Compound, Space group, System, Theory, Remark, Result
CuHgSeBr, Pmma, "missing Cu atom (VCu), μi fixed by the host's decomposition phases", r²SCAN+rVV10 with HSE06 band edges, further charges may be stable, defect formation energy at the valence band maximum (q = 0) 0.75 eV; defect formation energy at the valence band maximum (q = -1) 0.93 eV
CaLaNS, R3m, -, PET-MAD-S 1.6 (machine-learned potential), -, average volume per atom 20.5 Å³/atom
dolomite-type BaTi(BO3)2, R-3, Sm on Ba's site, HSE06, "further charges may be stable; The perfect crystal gains by a distortion that a defect or a carrier set off in another calculation, so it is probably unstable at 0 K, and these numbers are for the undistorted form; 4f levels left out", trap level Et − Ev (0/+) 3.47 eV; trap depth Ec − Et (0/+) 0.76 eV
tin disulfide (SnS2), P6_3mc, -, r²SCAN+rVV10, -, energy per unit area required to peel a layer from the bulk 15.8 meV/Å²; energy cost per atom of exfoliating a layer 61 meV per atom; monolayer IP 7.11 eV
Th2PuSe3, P-3m1, -, r²SCAN+rVV10, -, abs(m_spin) on Pu (SOC) 4.87 Bohr magnetons
Rb7RhO6, Ibam, -, r2SCAN, -, shortest Rh–O bond length 1.89 Å; shortest Rb–O bond length 2.71 Å
Hg2ZnSeTe2, Imm2, -3.6% [100] uniaxial strain, PBEsol, without LO-TO splitting, highest phonon wavenumber at q = 0 (without LO–TO splitting) 187 cm⁻¹
Ba2LaHfO6, C2/m, -, r2SCAN, "metallic, and in good metals electrons carry most of the heat", B/G 2.57; longitudinal sound velocity 4.90 km s⁻¹; transverse sound velocity 2.48 km s⁻¹; vm 2.78 km s⁻¹; θ_Debye 324 K; minimum lattice thermal conductivity 0.84 W/mK
Si2Te, P2/c, (010) surface, r²SCAN+rVV10, -, VBM depth below vacuum 4.25 eV
Sc3Cu3Sb4, I-43d, -, r2SCAN, -, Vzz(Sc) 1.68 ×10²¹ V/m²; asymmetry parameter of the electric field gradient at Sc 0.00; unsigned quadrupole coupling constant (QCC) of Sc 8.92 MHz; maximum scandium nuclear quadrupole resonance (NQR) frequency 1.91 MHz; Vzz(Cu) 0.92 ×10²¹ V/m²; asymmetry parameter of the electric field gradient at Cu 0.00
Gd2Sc2Ge2C, I4/mmm, -, r2SCAN, -, unsigned quadrupole coupling constant (QCC) of Sc 61.8 MHz; maximum scandium nuclear quadrupole resonance (NQR) frequency 13.3 MHz; Vzz(Ge) -1.95 ×10²¹ V/m²; asymmetry parameter of the electric field gradient at Ge 0.07; unsigned quadrupole coupling constant (QCC) of Ge 9.27 MHz; maximum germanium nuclear quadrupole resonance (NQR) frequency 1.54 MHz
Mg4P6N12Se, I-43m, holes, HSE06 with spin–orbit coupling, -, largest ratio of power factor to scattering time at room temperature 9.9 ×10¹⁰ W/(m K² s); largest ratio of power factor to scattering time at 600 K 17 ×10¹⁰ W/(m K² s); largest ratio of power factor to scattering time at 900 K 18 ×10¹⁰ W/(m K² s)
pyrite-type iridium diselenide, -, -, PBEsol, -, incompressibility 153 GPa
inverse perovskite Ca3SnO, -, "P substitutional on Sn (PSn), on 1 of 8 sublattice sites", r2SCAN, doubtful, net spin magnetisation per cell 0.250 Bohr magnetons; maximum local spin moment 0.006 Bohr magnetons
K2NaLiSSe, Pmm2, (100) in-plane biaxial strain of +0.5%, HSE12s, -, calculated lowest direct bandgap 3.493 eV
Tb3Cu4Ge4, Immm, -, r2SCAN, -, "CIELAB lightness L* 73; CIE a* 4; yellowness (b*) -2; CIE 1976 a,b chroma 4"
CdI2-type cobalt dioxide, -, -, HSE06, -, high-frequency relative permittivity 8.28; n 2.88; Δn 1.462; reflectivity below the band gap 0.235; αel 5.00 Å³ per formula unit
InGa2Sn2, P4/mbm, -, r2SCAN, -, shortest Ga–Sn bond length 2.96 Å; shortest In–Ga bond length 3.24 Å
GaMo4Te4Se4(100) surface, F-43m, "top layer Te2Se2, then 2 Mo", r2SCAN, -, calculated Eg(surface) 0.21 eV
CsKNa2Te2, P4mm, -, r²SCAN+rVV10, -, hole effective mass in the ab plane 1.1 m0; hole effective mass along the c axis 8.2 m0
Be2GeS4, I-4, (110) surface, r²SCAN+rVV10, -, surface energy σ 0.88 J/m^2
Sr3RhTi2O9, P-3m1, -, r2SCAN, -, optical reflectivity R at 450 nm 28 %; optical reflectivity R at 550 nm 19 %; optical reflectivity R at 633 nm 20 %; optical reflectivity R at 650 nm 20 %
rock-salt CdO(100)/orthorhombic Li2PdO2(001) heterojunction, -, -, r²SCAN+rVV10 with HSE06 band edges, -, valence band lineup (CdO measured from Li2PdO2) -0.18 eV; conduction band lineup (CdO measured from Li2PdO2) -2.55 eV
Zr5Mo2Ge2C6, P6_3/mmc, -, r2SCAN, -, calculated E_gap 0.00 eV